Computed values

## LaScS3 (Pnma), element: La
r2SCAN, harmonic, at constant volume results
constant-volume heat capacity at 298 K (r2SCAN, harmonic approximation): 114.5 J/(mol K)